compound; symmetry; method; net magnetic moment [μB/atom]
SnGeO4; I-4; r2SCAN+rVV10; 0.00